Task: estimate the r2SCAN+U result for CrTiO4(SO4) (space group P3).
Answer: modulus of elasticity in shear 22 GPa and E-modulus 50 GPa

Q: What does r2SCAN give for Y3RhAg2 (space group P-3m1)?
A: The modulus of elasticity in shear is 29.1 GPa, the E-modulus is 78.4 GPa, the ν is 0.35, the calculated density is 7.24 g/cm³, the bulk modulus (K) is 85.4 GPa and the elastic anisotropy (universal index) is 0.07.

Q: What does r2SCAN+rVV10 give for NaInSe2 (space group R-3m)?
A: The modulus of elasticity in shear is 29 GPa and the E-modulus is 71 GPa.

Task: estimate the r2SCAN+rVV10 result for Nb3TeBr4Cl3 (space group P3m1).
Answer: modulus of elasticity in shear 14.8 GPa, E-modulus 37.1 GPa, ν 0.25, calculated density 4.80 g/cm³, bulk modulus (K) 19.4 GPa and elastic anisotropy (universal index) 6.8

Q: What does r2SCAN give for Nd4MgIr (space group F-43m)?
A: The modulus of elasticity in shear is 23.4 GPa, the E-modulus is 61.2 GPa, the ν is 0.31, the calculated density is 7.42 g/cm³, the bulk modulus (K) is 53.2 GPa and the elastic anisotropy (universal index) is 0.01.

Task: estimate the r2SCAN result for EuGd2BeO5 (space group P2_1/c).
Answer: modulus of elasticity in shear 79.6 GPa, E-modulus 203 GPa, ν 0.28, calculated density 8.51 g/cm³, bulk modulus (K) 148 GPa and elastic anisotropy (universal index) 0.21

Task: estimate the PBEsol result for Dy4Cd (space group I4/mmm).
Answer: modulus of elasticity in shear 24 GPa and E-modulus 61 GPa

Task: estimate the r2SCAN result for LiSc2Rh3 (space group P4/mmm).
Answer: modulus of elasticity in shear 54 GPa and E-modulus 142 GPa

Q: What does r2SCAN give for EuPtGe3 (space group I4mm)?
A: The modulus of elasticity in shear is 37.3 GPa, the E-modulus is 98.8 GPa, the ν is 0.33, the calculated density is 9.33 g/cm³, the bulk modulus (K) is 94.6 GPa and the elastic anisotropy (universal index) is 0.01.

Q: What does r2SCAN+rVV10 give for BaGa2As2 (space group P2_1/c)?
A: The modulus of elasticity in shear is 27.9 GPa, the E-modulus is 69.4 GPa, the ν is 0.24, the calculated density is 5.56 g/cm³, the bulk modulus (K) is 43.9 GPa and the elastic anisotropy (universal index) is 1.4.
Measurements on BaGa2As2 (phase not stated) find a density of 5.53 g/cm³ (200 K, calculated from X-ray cell).

Task: estimate the r2SCAN+U result for AlWO4 (space group P21/c).
Answer: modulus of elasticity in shear 130 GPa, E-modulus 331 GPa, ν 0.27, calculated density 7.50 g/cm³, bulk modulus (K) 240 GPa and elastic anisotropy (universal index) 0.98
When AlWO4 (C2/m) is measured, the density is 7.69 g/cm³ (single crystal).

Task: estimate the r2SCAN result for Sc2NiGa8 (space group P4/mmm).
Answer: modulus of elasticity in shear 47.2 GPa, E-modulus 121 GPa, ν 0.28, calculated density 6.56 g/cm³, bulk modulus (K) 93.1 GPa and elastic anisotropy (universal index) 0.26

Q: What does r2SCAN+rVV10 give for Y4Sb2AsTe (space group P2/m)?
A: The modulus of elasticity in shear is 45.3 GPa, the E-modulus is 112 GPa, the ν is 0.24, the calculated density is 5.93 g/cm³, the bulk modulus (K) is 70.8 GPa and the elastic anisotropy (universal index) is 1.0.

Task: estimate the r2SCAN result for Sr2Mg2Al15 (space group R-3m).
Answer: modulus of elasticity in shear 31.7 GPa, E-modulus 81.9 GPa, ν 0.29, calculated density 2.83 g/cm³, bulk modulus (K) 65.1 GPa and elastic anisotropy (universal index) 0.28

Q: What does r2SCAN+rVV10 give for C12H10Cu3N36O2 (space group P-1)?
A: The modulus of elasticity in shear is 19.0 GPa, the E-modulus is 49.5 GPa, the ν is 0.30, the calculated density is 2.38 g/cm³, the bulk modulus (K) is 33.4 GPa and the elastic anisotropy (universal index) is 4.3.

Q: What does r2SCAN give for KTi5As6 (space group R-3m)?
A: The modulus of elasticity in shear is 47 GPa and the E-modulus is 118 GPa.

Task: estimate the r2SCAN result for Mg6In5Sb (space group P2/m).
Answer: modulus of elasticity in shear 15.3 GPa, E-modulus 41.4 GPa, ν 0.35, calculated density 5.07 g/cm³, bulk modulus (K) 46.7 GPa and elastic anisotropy (universal index) 0.24

Q: What does r2SCAN+rVV10 give for Cs2HgF4 (space group I4/mmm)?
A: The modulus of elasticity in shear is 11 GPa and the E-modulus is 31 GPa.

Task: estimate the r2SCAN result for Y3Pt4Ge6 (space group P2_1/m).
Answer: modulus of elasticity in shear 40.8 GPa, E-modulus 111 GPa, ν 0.36, calculated density 9.96 g/cm³, bulk modulus (K) 130 GPa and elastic anisotropy (universal index) 0.50

Task: estimate the r2SCAN+rVV10 result for C8H16Br4S4Sn (space group Cmcm).
Answer: modulus of elasticity in shear 8.5 GPa, E-modulus 21.5 GPa, ν 0.26, calculated density 2.67 g/cm³, bulk modulus (K) 14.1 GPa and elastic anisotropy (universal index) 1.7

Task: estimate the r2SCAN result for barium trisulfide (space group P-42_1m).
Answer: modulus of elasticity in shear 23 GPa and E-modulus 58 GPa

Task: estimate the r2SCAN result for Pd6Ag3Te (space group P21/m).
Answer: modulus of elasticity in shear 37 GPa and E-modulus 101 GPa

Task: estimate the r2SCAN+rVV10 result for Mn3FeS6 (space group R-3).
Answer: modulus of elasticity in shear 38 GPa and E-modulus 94 GPa

Q: What does r2SCAN give for Zr2Fe3Co (space group R-3m)?
A: The modulus of elasticity in shear is 74.0 GPa, the E-modulus is 189 GPa, the ν is 0.28, the calculated density is 7.66 g/cm³, the bulk modulus (K) is 139 GPa and the elastic anisotropy (universal index) is 0.21.

Q: What does r2SCAN give for Co3Ga4 (space group R-3m)?
A: The modulus of elasticity in shear is 76.5 GPa, the E-modulus is 195 GPa, the ν is 0.27, the calculated density is 8.41 g/cm³, the bulk modulus (K) is 142 GPa and the elastic anisotropy (universal index) is 0.28.

Q: What does r2SCAN+rVV10 give for KHC4O4F2 (space group Pbcm)?
A: The modulus of elasticity in shear is 8.5 GPa, the E-modulus is 22.9 GPa, the ν is 0.34, the calculated density is 2.26 g/cm³, the bulk modulus (K) is 24.3 GPa and the elastic anisotropy (universal index) is 2.8.

Q: What does PBEsol give for TiTa4N6 (space group P6_322)?
A: The modulus of elasticity in shear is 204 GPa and the E-modulus is 498 GPa.

Task: estimate the r2SCAN result for ScAgAlSn (space group Pmmm).
Answer: modulus of elasticity in shear 47.3 GPa, E-modulus 120 GPa, ν 0.27, calculated density 6.39 g/cm³, bulk modulus (K) 85.9 GPa and elastic anisotropy (universal index) 0.10

Task: estimate the r2SCAN result for Sc2RuIn (space group P4/mmm).
Answer: modulus of elasticity in shear 55 GPa and E-modulus 139 GPa

Task: estimate the r2SCAN result for Zr3RhPt2Zn2Al (space group Amm2).
Answer: modulus of elasticity in shear 45.4 GPa, E-modulus 124 GPa, ν 0.37, calculated density 9.86 g/cm³, bulk modulus (K) 156 GPa and elastic anisotropy (universal index) 1.9

Task: estimate the r2SCAN result for Be4TeO7 (space group F-43m).
Answer: modulus of elasticity in shear 122 GPa and E-modulus 305 GPa

Task: estimate the r2SCAN+rVV10 result for C7H5O2I (space group P21).
Answer: modulus of elasticity in shear 5.2 GPa, E-modulus 14.0 GPa, ν 0.33, calculated density 2.38 g/cm³, bulk modulus (K) 12.9 GPa and elastic anisotropy (universal index) 2.2